Computed values

compound, space group, theory, remark, magnetic moment per formula unit [μB]
FeCo4Pt6Zn, Pmm2, r²SCAN, another spin order may be lower, 13.25
PdNi, C2/m, GGA-PBE, -, 1.07
Fe5Pt3, P4/mmm, GGA-PBEsol, -, 14.56
Sc11Ag4In9, Cmmm, r²SCAN, -, 0.37
CaNiGe, P4/nmm, r²SCAN, -, 0.00
MgTa4N3, R-3m, r²SCAN, -, 0.00
IrMn, P4/mmm, rMS-RPBEl, -, 0.00
stannite Cu2MnSnSe4, -, r²SCAN, other calculations of this phase find no net moment, 4.91
Ga2Ti2O7, P21/c, r²SCAN, -, 0.00
K3As2F9, R32, r2SCAN+rVV10, -, 0.00
Al8Si3C9, R-3, r²SCAN, -, 0.00
Pb2ThO4, R-3m, r2SCAN+U, -, 0.00